{"formula": "TlNiCo3O8", "sg": "C2/m", "xc": "r2SCAN+U", "band gap pressure coefficient [meV/GPa]": -9.0, "theoretical volume deformation potential of the band gap aV [eV]": 0.85, "theoretical rate of change of the minimum vertical gap with the natural logarithm of volume [eV]": 1.18, "volume scaling exponent of the magnetic moment": 1.06, "bulk modulus of elasticity [GPa]": 95.0}
{"formula": "chalcopyrite LiInSe2", "sg": "I-42d", "case": "electrons", "xc": "r2SCAN+SOC", "600 K Seebeck coefficient when doped to 1e+18 carriers per cubic centimeter [uV/K]": -410, "600 K Seebeck coefficient when doped to 1e+19 carriers per cubic centimeter [uV/K]": -220, "600 K Seebeck coefficient when doped to 1e+20 carriers per cubic centimeter [uV/K]": -77}
{"formula": "ErCo2B2", "sg": "I4/mmm", "xc": "DFT (r2SCAN)", "DOS at EF [per eV per atom]": 0.30}
{"formula": "LaIn2Ge", "sg": "P4/mmm", "xc": "DFT (r2SCAN)", "interband ε2 at 0.5 eV": 86, "interband ε2 at 0.75 eV": 66, "interband ε2 at 1 eV": 36, "interband ε2 at 1.25 eV": 28, "interband ε2 at 1.5 eV": 27, "interband ε2 at 2 eV": 20}
{"formula": "amorphous Ni58Zr35Si7", "xc": "DFT (r2SCAN)", "remark": "a learned potential made the glass; this method failed its lab check", "total thermal conductivity λ at T = 100 K [W m-1 K-1]": 1.91, "total thermal conductivity λ at T = 150 K [W m-1 K-1]": 2.70, "total thermal conductivity λ at T = 200 K [W m-1 K-1]": 3.43, "total thermal conductivity λ at T = 250 K [W m-1 K-1]": 4.15, "total thermal conductivity λ at T = 400 K [W m-1 K-1]": 6.26, "total thermal conductivity λ at T = 500 K [W m-1 K-1]": 7.66}
{"formula": "Sc2NiIr5B2", "sg": "P4/mbm", "xc": "DFT (r2SCAN)", "absolute value of the nuclear quadrupole coupling constant of nickel [MHz]": 15.5, "maximum nickel nuclear quadrupole resonance (NQR) frequency [MHz]": 7.74, "principal component of the electric field gradient at the boron site [×10²¹ V/m²]": 0.34, "absolute value of the nuclear quadrupole coupling constant of boron [MHz]": 0.334, "maximum boron nuclear quadrupole resonance (NQR) frequency [MHz]": 0.167}
{"formula": "SrPd2GeP", "sg": "I4mm", "xc": "DFT-PBEsol", "ΔEf [eV per atom]": -0.83}
{"formula": "F-43m ZnS (110) on a F-43m AlP (110) substrate", "xc": "r2SCAN+rVV10 with HSE06 band edges", "remark": "this method missed its lab check", "conduction band step from AlP to ZnS [eV]": 0.50}
{"formula": "GaN (0001) contacted by Mo2S3", "xc": "r2SCAN with HSE06 band edges", "remark": "this method failed its lab check", "φBn [eV]": 0.71, "φBp [eV]": 2.44}
{"formula": "MgCr3O9", "sg": "Cc", "case": "(11-2) surface, ending in half a plane of O over MgO and CrO and, on the other side, ending in O over O, half a plane of O and CrO", "xc": "r2SCAN+U", "surface energy averaged over both terminations [J/m^2]": 0.38, "position of filled surface states above the valence band edge [eV]": 0.46, "mean direction-averaged surface stress (tensile positive) [N/m]": 0.0}
{"formula": "Sr2ZnPdO5", "sg": "Cmc2_1", "case": "oxygen vacancy defect, site at 0 0.36 0.68, multiplicity 4, Wyckoff letter a", "xc": "r2SCAN with HSE06 band edges", "no. of unpaired e⁻ (charge +1)": 1, "no. of unpaired e⁻ (charge 0)": 0.00}
{"formula": "LiCa2SiN3", "sg": "P2_1/c", "xc": "DFT (r2SCAN)", "convex hull distance ΔE_hull [meV atom⁻¹]": 49, "atomisation energy per atom [eV per atom]": 4.74, "theoretical density [g cm⁻³]": 2.96}
{"formula": "Fe3PtP8", "sg": "P2/m", "xc": "DFT (r2SCAN)", "Drude plasma energy ħΩ_p [eV]": 2.12, "square root of the mean-square Fermi velocity [×10⁵ m/s]": 4.13, "resistivity–mean free path product (ρλ) [×10⁻¹⁶ Ω m²]": 45.7, "lowest plasma frequency ωp [eV]": 0.66, "largest principal plasma frequency [eV]": 3.15, "electrical resistivity times electron mean free path (ρ·λ) for transport along the best axis [×10⁻¹⁶ Ω m²]": 20.7}
{"formula": "KNa2P", "sg": "Pmmn", "case": "+1.5% (001) biaxial strain, out-of-plane dimension fixed", "xc": "hybrid DFT (HSE06)", "remark": "without LO-TO splitting", "top zone-centre optical mode [cm-1]": 228}
{"formula": "In4AsSe3", "sg": "I4/mmm", "xc": "r2SCAN+rVV10", "minimum anti-site pair energy [eV]": 1.65}
{"formula": "CaMgCu4O6", "sg": "Pmm2", "xc": "DFT-PBEsol", "cell volume per atom [Å³/atom]": 10.9}